Simulation summary

According to RPA, on RPBE's structures, the (100) surface of Ta3B2 (space group P4/mbm) has an adsorption energy of CO in the RPA of -2.12 eV.